Simulation summary

Q: What does HSE06+D3 give for Ge2H6O2S (space group Cmcm) (-2.25% uniaxial strain along [010])?
A: The maximum distance from Ge to its first-shell neighbors is 1.517 Å.

Task: estimate the r2SCAN+U result for perovskite TmMnO$_{3}$ (remark: 4f levels left out).
Answer: calculated band gap E$_{g}$ 0.55 eV

Task: estimate the GGA-PBEsol result for the barium platinum copper antimonide Ba$_{2}$PtCuSb$_{2}$ (space group P$\bar{6}$m2, no. 187) (+1.5% isotropic strain within the (0001) plane).
Answer: calculated band gap E$_{g}$ 0.00 eV

Task: estimate the r²SCAN result for the holmium copper sulfide HoCuS$_{2}$ (space group Pnma, no. 62) (remark: 4f levels left out).
Answer: E$_{hull}$ 0.0 meV per atom and density 5.96 g/cm3

Q: What does r2SCAN+U give for NiSeO2 (space group P1) (at 300 K)?
A: The frequency at which the normalised accumulated lattice thermal conductivity reaches 50% is 44 1/cm and the frequency at which the normalised accumulated lattice thermal conductivity reaches 90% is 117 1/cm.

Q: What does r2SCAN+rVV10 shifted to the HSE06 gap give for the rubidium potassium sodium bromide Rb$_{2}$K$_{3}$NaBr$_{6}$ (space group C2/m, no. 12)?
A: The direct absorption edge (α = 1 μm⁻¹) is 5.51 eV, the calculated absorption edge offset above E$_{g}$ is 0.03 eV, the direct absorption edge (α = 10 μm⁻¹) is 6.27 eV, the direct optical absorption coefficient α at λ = 589 nm is 0.00 per μm and the theoretical maximum power conversion efficiency of a 0.5 μm thick solar cell from direct absorption is 0.0 %.

Task: estimate the r2SCAN+U result for monoclinic FeNbO$_{4}$ (space group P2/c, no. 13) (600 K).
Answer: a-axis lattice thermal conductivity 4.5 W m-1 K-1, lattice thermal conductivity κ$_{l}$ in the b direction 3.0 W m-1 K-1 and LTC along the c-axis 5.0 W m-1 K-1

Task: estimate the r2SCAN+D3(BJ)-ATM result for Zr5NbC5 (space group C2/m) (-0.75% uniaxial strain along [001]).
Answer: calculated band gap E$_{g}$ 0.00 eV

Task: estimate the r²SCAN result for RbSc(SeO$_{3}$)$_{2}$ (space group P6$_{3}$mc, no. 186).
Answer: average QTAIM atomic volume of Rb 25.5 Å^3, average QTAIM atomic volume of Sc 8.4 Å^3, average QTAIM atomic volume of Se 16.0 Å^3 and average QTAIM atomic volume of O 16.0 Å^3

Task: estimate the r²SCAN result for Ba5Nb4O15 (space group P-3m1) (at 600 K).
Answer: cubic-to-harmonic force ratio in percent at classical thermal displacements 21, percentage share of four-phonon interactions in the scattering of heat-conducting phonons 16 and off-diagonal contribution to lattice thermal conductivity in percent 42

Task: estimate the r²SCAN result for Co$_{4}$SiSb$_{2}$ (space group P6$_{3}$/mmc, no. 194).
Answer: magnetization M 0.00 Bohr magnetons per atom

Q: What does r2SCAN+rVV10 give for LiGa(BO$_{3}$)(OH)·H$_{2}$O (space group Cc, no. 9)?
A: The magnitude of e²qQ/h at the Ga site is 7.97 MHz, the highest ν$_{NQR}$(Ga) is 4.11 MHz, the electric field gradient V$_{zz}$ at B is 2.61 ×10²¹ V/m², the B quadrupolar asymmetry parameter η$_{Q}$ is 0.01, the magnitude of e²qQ/h at the B site is 2.56 MHz and the highest ν$_{NQR}$(B) is 1.28 MHz.